crystal  symmetry  functional  calculated direct band gap [eV]  bandgap calculated with spin–orbit coupling (SOC) [eV]  calculated minimum direct band gap with spin-orbit coupling [eV]
ordered Hf0.5Zr0.5O2  P2_1/c  HSE06  5.37  5.36  5.36